Calculated properties

Compound	Space group	Case	Functional	Remark	Result
In₂Ga₄O₉(101̄3) surface	P3̄c1	-	r2SCAN	-	surface energy per unit area 1.45 J/m²
Ba₃Al₃As₅	R3̄c	-	r2SCAN+rVV10	-	electron effective mass m_n* (density of states) 5.4 mₑ; conduction band effective density of states N_c at 300 K 3.2e+20 per cm³; gap to the next-higher conduction band 0.00 eV; effective mass of holes 1.6 mₑ; hole DOS effective mass 2.9 mₑ; VB effective density of states at 300 K 1.3e+20 per cm³
SrCoGe	P4/nmm	-	r2SCAN+rVV10	-	ΔE_f -0.36 eV per atom
GeAsSe	C2/m	calculated at 300 K	r2SCAN+rVV10	-	median mean free path of heat-carrying phonons 32 nm; median speed of heat-carrying phonons 2.0 km/s; κ-weighted median phonon relaxation time 15 ps
lead(II) arsenite	P2₁/c	calculated at 600 K	r2SCAN	-	lattice thermal conductivity κ_L 0.69 W m⁻¹ K⁻¹; lattice thermal conductivity without isotope scattering 0.69 W m⁻¹ K⁻¹; lattice thermal conductivity of a polycrystal with 100 nm grains 0.64 W m⁻¹ K⁻¹; thermal diffusivity due to phonons 0.31 mm²/s; volumetric heat capacity at constant volume 2.22 MJ/(m³ K); heat-capacity-weighted anharmonic phonon linewidth as a percentage of frequency 7.3
Ca5Al2Sb6	Pbam	-	r2SCAN + spin-orbit coupling	The undoped crystal's own electrons and holes change the coefficient by 10 μV/K or more up to 10¹⁹ per cm³ at 600 K and up to 10²⁰ at 900 K, and the second set's often at heavier doping and lower temperature too. Those values hang on the gap, and on giving electrons and holes the same relaxation time. r2SCAN usually makes a gap too narrow. HSE06 gives these bands a gap of 0.55 eV	undoped electrical conductivity over relaxation time at 300 K 0.0058 ×10¹⁸ per Ω m s; undoped electrical conductivity over relaxation time at 600 K 0.36 ×10¹⁸ per Ω m s; undoped electrical conductivity over relaxation time at 900 K 1.6 ×10¹⁸ per Ω m s
CaSnTe₂	P4/mmm	-	LDA	-	ΔE_f -0.98 eV per atom
Sr₂Zn₂O₂TeSe	P3m1	-	r2SCAN	-	ordinary index of refraction n_o (E ⊥ c) 2.359; refractive index n_c (E ∥ c) 2.082
PtB2	Pmmn	-	rSCAN	-	cell volume per atom 10.0 Å^3/atom
CaCo₃B₂	P6/mmm	-	r2SCAN	-	ΔE_f -0.21 eV per atom
Ca6Zn5Si	Cmmm	-	r2SCAN	-	bare Drude plasma energy 4.24 eV; smallest principal value of unscreened ħω_p 3.75 eV; energy of the lowest plasmon mode 11.92 eV; negative of the ratio of the real to the imaginary part of the permittivity at 633 nm 0.61; solar absorptance of an opaque sample 33 %; visible light transmission (VLT) through a 10 nm film 38 %
Cu₂Fe₅(PO₄)₆	P1̄	-	r2SCAN+U	-	magnetization M 0.00 μB/atom
Li3Mg2NpO6	C2/m	-	r2SCAN	-	electron effective mass m_e* at 3° from a 5.6 mₑ; b-axis electron effective mass 7.0 mₑ
La₅IrSi₂	Pnma	-	r2SCAN	-	calculated band gap with SOC 0.00 eV
sodium orthostannate	P1̄	-	r2SCAN	-	Fröhlich α (electrons) 2.24; E_b (electron polaron) 116 meV; effective mass of the electron polaron 0.64 mₑ; average LO phonon energy 50 meV
ordered Ga₀.₅Al₁.₅O₃	P1̄	neutral Al vacancy (VAl), 2i site at (0.2, 0.7, 0.18), Al-rich conditions	r2SCAN	-	E_f 12.63 eV
La₂Pd₁₅Au₂	R3̄m	-	r2SCAN	-	R at λ = 450 nm 55 %; R at λ = 550 nm 56 %; R at λ = 633 nm 56 %; R at λ = 650 nm 56 %
Cs3AuSi4	Pmmn	-	r2SCAN	-	ΔE_f -0.24 eV per atom
Rh₃InSn(101̄1) surface	R3̄m	-	r2SCAN	-	surface energy per unit area 1.27 J/m²
ThFe₄Ni₈	I4/mmm	-	r2SCAN	-	cell volume per atom 12.4 Å^3/atom
Hf₂Ni₆Ga	P3̄m1	-	r2SCAN	-	density of states at the Fermi level 0.47 per eV per atom
ordered SrTe₀.₈Se₀.₂	I4/mmm	holes in the valence band	r2SCAN + spin-orbit coupling	-	Seebeck coefficient at 300 K and a carrier concentration of 1e+18 cm⁻³ 436 μV/K; Seebeck coefficient at 300 K and a carrier concentration of 1e+19 cm⁻³ 248 μV/K; Seebeck coefficient at 300 K and a carrier concentration of 1e+20 cm⁻³ 99 μV/K; Seebeck coefficient at 300 K and a carrier concentration of 1e+21 cm⁻³ 28 μV/K
Cu₂ZnSnSe₃S	Cm	-	HSE06	-	Cu₂ZnSnS₄–Cu₂ZnSnSe₄ mixing energy (P4̄2m endmembers as reference) 4.461 meV per atom
CmCH	C2/m	-	r2SCAN	-	calculated band gap 0.00 eV